r²SCAN run on HfNiIrPt (space group Pmmm) finished: elastic constant C11 = 382 GPa, elastic constant C12 = 194 GPa, elastic constant C13 = 178 GPa, elastic constant C22 = 367 GPa, elastic constant C23 = 169 GPa, elastic constant C33 = 367 GPa
r²SCAN run on LaIrSi2 (space group R-3m) finished: Bader partial charge averaged over La sites = 1.50 e, Bader partial charge averaged over Ir sites = -2.02 e, Bader partial charge averaged over Si sites = 0.26 e
r²SCAN run on Ba6Ga3O (space group P21) finished: mean Bader basin volume V_Bader of Ba = 36.4 Å^3, mean Bader basin volume V_Bader of Ga = 51.3 Å^3, mean Bader basin volume V_Bader of O = 18.8 Å^3
r²SCAN run on hexagonal Ta4GaGeC2 (space group P-6m2) finished: Ge 4s electron count per atom (filled states) = 1.3, occupied Ge 4s band center relative to the Fermi level = -9.39 eV, Ge 4p electron count per atom (filled states) = 2.9, occupied Ge 4p band center relative to the Fermi level = -3.69 eV, C 2p electron count per atom (filled states) = 3.3, occupied C 2p band center relative to the Fermi level = -5.26 eV
r2SCAN+rVV10 run on monoclinic K3Ce2ErS6 (space group C2/m) finished: Ce site magnetic moment without the 4f moments on Er = 0.99 Bohr magnetons
GGA-PBEsol run on rhombohedral Mg2Cd3S5 (space group R3m), copper dopant on a magnesium site (Cu_Mg) (site 1 of 2), on 1 of 8 sublattice sites finished: M_tot per cell = 0.993 Bohr magnetons, max. atomic spin moment m_s = 0.342 Bohr magnetons
GGA-PBEsol run on trigonal Ti2MoAlC2 (space group P3m1) finished: bulk resistivity at room temperature = 40.3 μΩ·cm
LDA against the same mixture relaxed again run on tetragonal Ta4MoC4 (space group I4/m), compare: mixture finished: LDA decomposition energy (compound minus competing-phase mixture) = -8 meV atom⁻¹
r²SCAN run on orthorhombic TaCo5 (space group Cmmm) finished: magnetic moment = 1.07 Bohr magnetons per atom
r²SCAN run on monoclinic Ta5Au (space group C2/m) finished: minimum optical phonon frequency ω_min at the Γ point (imaginary modes negative) = 95.89 cm-1
HSE run on tetragonal potassium hydrosulfide (space group I4/m) finished: calculated energy gap = 4.37 eV
r2SCAN+U run on orthorhombic Sr4MnTiO8 (space group Cmmm) finished: Neel temperature = 11 K, magnetic transition temperature (MFA) = 28 K, Weiss temperature = -39 K, total magnon bandwidth W_mag = 4.8 meV, speed of the fastest magnons = 2.8 km s⁻¹
r²SCAN run on hexagonal LaIr(21-30) (space group P63/mmc) finished: vacuum work function = 2.52 eV
r²SCAN run on monoclinic Th2OsAg (space group P21/m) finished: C_abs/V of a small sphere in water (400–700 nm) = 13 μm²/μm³, C_abs/V of a small sphere in water (700–1350 nm) = 5.4 μm²/μm³
r²SCAN run on Mo9Si (space group P-1) finished: ρ = 9.69 g/cm³, formation energy with respect to competing phases = 68 meV atom⁻¹, cohesive energy per atom = 5.60 eV per atom, density of states at the Fermi energy = 0.50 per eV per atom
r²SCAN run on orthorhombic Y4BS3 (space group Cmmm) finished: R at λ = 450 nm = 20 %, R at λ = 550 nm = 27 %, R at λ = 633 nm = 37 %, R at λ = 650 nm = 38 %